When intermetallic Ti₄RhAg [P4/mmm] is calculated with DFT (r2SCAN), the conventional cell volume (Z = 1) is 97.44 Å³ and the volume per atom is 16.24 Å³. When Ti₂Mo₇CuGe₅C₆ [P31m] is calculated with DFT (r2SCAN), the unit cell volume is 275.7 Å³ and the number of atoms in the cell is 21. When VTiCN [R3̄m] is calculated with DFT (PBEsol), the unit cell volume (hexagonal axes, 24 atoms) is 217.7 Å³ and the volume per atom is 9.073 Å³. When the strontium calcium nitride SrCa₂N₂ [P3̄m1] is calculated with WC, the cell volume V is 90.71 Å³, the number of formula units Z is 1 and the volume per atom is 18.14 Å³. When the gallium aluminum phosphide GaAlP₂ [P4̄m2] is calculated with DFT (r2SCAN), the unit cell volume is 81.67 Å³ and the number of formula units Z is 1. When KCaBN₂ [I4̄m2] is calculated with DFT (LDA), the unit cell volume is 195.4 Å³, the number of formula units Z is 2 and the volume per atom is 19.54 Å³. We ran DFT (PBEsol) on NbMo [Pm-3m] and found that its unit-cell volume is 32.53 Å³, its number of formula units Z is 1 and its volume per atom is 16.26 Å³. When Ga3AlAsBi3 [Pmm2] is calculated with DFT (r2SCAN), the cell volume is 235.9 Å³ and the number of atoms in the cell is 8.